First-principles data

formula  symmetry  functional  result
trigonal Al2InGaO6  P-3m1  DFT (LDA)  cell volume 100.1 Å³; number of formula units Z 1
tetragonal GeS  P4/nmm  r2SCAN+D4  cell volume 86.44 Å³; number of atoms in the cell 4
Cu2FeSiSe4  I-42m  DFT-r2SCAN  cell volume (Z = 2) 336.8 Å³; volume per atom 21.05 Å³
orthorhombic Ru2Ni3Si5  Cmmm  vdW-DF3-opt2  cell volume (Z = 2) 237.0 Å³; volume per atom 11.85 Å³
TlRhTe2  P-3m1  r2SCAN+rVV10  cell volume (4 atoms) 107.6 Å³
tetragonal CrFe2GaC  P4/mmm  SevenNet-0 (machine-learned potential)  cell volume (5 atoms) 55.33 Å³; volume per atom 11.07 Å³
orthorhombic TaGa2Ag  Fmmm  DFT (LDA)  cell volume (Z = 4) 253.7 Å³; volume per atom 15.86 Å³
Pu2Ir3Ga  R-3m  DFT-r2SCAN  cell volume (hexagonal axes, Z = 3) 323.5 Å³
monoclinic NaCrO2  C2/m  DFT-PBEsol  cell volume 80.24 Å³; number of formula units Z 2; volume per atom 10.03 Å³
CdI2-type HfS2  -  PET-OMAD-S+D3(BJ) (machine-learned potential)  cell volume 60.76 Å³; number of atoms in the cell 3; volume per atom 20.25 Å³
triclinic C28H24N2O4Te4  P-1  HSE06+D3  cell volume (62 atoms) 729.5 Å³
monoclinic Cs2NaTaTeSe3  Cm  DFT-PBEsol  cell volume (Z = 2) 572.3 Å³
orthorhombic SnSSe  I212121  MACE-MPA-0+D3(BJ) (machine-learned potential)  cell volume (Z = 4) 334.7 Å³
vacancy-ordered double perovskite Tl2ZrCl6  Fm-3m  r2SCAN+rVV10  cell volume (Z = 4) 976.0 Å³
Cr3Si-type Ti3Pt  -  DFT-r2SCAN  cell volume 126.9 Å³; number of formula units Z 2; volume per atom 15.86 Å³
cubic NiAlSi  F-43m  DFT-r2SCAN  cell volume 164.5 Å³; number of atoms in the cell 12
orthorhombic LiFe2GaRh2O8  P212121  r2SCAN+U  cell volume (Z = 4) 583.5 Å³; volume per atom 10.42 Å³
orthorhombic Ru3Ni  Imm2  DFT-r2SCAN  cell volume 102.8 Å³; number of atoms in the cell 8
monoclinic ZnNiZrO5  P2/c  r2SCAN+U  cell volume 345.9 Å³; number of formula units Z 4
hcp Al  P63/mmc  DFT-PBEsol  cell volume (2 atoms) 32.65 Å³
orthorhombic TaW  Pnma  DFT-PBE  cell volume 272.5 Å³; number of formula units Z 8
trigonal InGeS3  P-31m  DFT (LDA)  cell volume 213.4 Å³; number of formula units Z 2
tetragonal Cs2Sr2AsBi  P4mm  DFT-PBEsol  cell volume (Z = 1) 263.8 Å³; volume per atom 43.96 Å³
tetragonal Cu2MgGeTe4  I-42m  r2SCAN+rVV10  cell volume (Z = 2) 449.0 Å³
cubic NaAg2AlH6  Fm-3m  DFT-HSE06  cell volume 432.2 Å³; number of formula units Z 4
trigonal Sb2NaTe4  P3m1  DFT (LDA)  cell volume (7 atoms) 224.0 Å³
cubic Mo3W  Fm-3m  DFT-r2SCAN  cell volume 251.3 Å³; number of formula units Z 4; volume per atom 15.71 Å³
cubic ZrB12  Fm-3m  r2SCAN+D3  cell volume 399.9 Å³; number of formula units Z 4
tetragonal NiAlCu2  I-4m2  WC  cell volume 93.53 Å³; number of atoms in the cell 8
tetragonal NaTmPb2  P4/mmm  DFT-r2SCAN  cell volume 111.7 Å³; number of formula units Z 1
monoclinic KCr2F6  P21/c  DFT-HSE06  cell volume (36 atoms) 522.7 Å³; volume per atom 14.52 Å³
NaCl-type SnSb  -  DFT-PBE  cell volume 237.1 Å³; number of formula units Z 4; volume per atom 29.64 Å³